Simulation summary

Q: What does SevenNet-l3i5 (machine-learned potential) give for monoclinic Ti4Ni4Si3Ge in Pm, monoclinic?
A: The volume of the conventional unit cell is 161.1 Å³ and the number of formula units Z is 1.

Q: What does r2SCAN give for Ca5Pd6Ge6 in Im-3m?
A: The unit cell volume is 674.9 Å³ and the number of formula units Z is 2.

Q: What does PBE give for Cs in Fm-3m?
A: The cell volume is 467.0 Å³ and the number of atoms in the cell is 4.

Q: What does r2SCAN+rVV10 give for tetragonal Co3GeO4 in I-42m, tetragonal?
A: The unit-cell volume (16 atoms) is 182.7 Å³.

Q: What does MACE-MPA-0 (machine-learned potential) give for monoclinic B3Al2Sb5 in C2, monoclinic?
A: The conventional cell volume is 448.2 Å³ and the number of formula units Z is 2.

Q: What does r2SCAN+D3(BJ) give for triclinic C16H20S2 in P-1, triclinic?
A: The conventional cell volume (Z = 1) is 345.5 Å³.

Q: What does r2SCAN give for monoclinic K2NbO3(OH) in Pc, monoclinic?
A: The unit cell volume (32 atoms) is 444.2 Å³ and the volume per atom is 13.88 Å³.

Q: What does PBEsol give for triclinic ordered Zn0.625Cd0.375Te in P1, triclinic?
A: The unit cell volume (16 atoms) is 570.0 Å³ and the volume per atom is 35.62 Å³.